DFT-r2SCAN gives Ca2IrZnN in P4/mmm a volume of the conventional unit cell (Z = 1) of 94.35 Å³.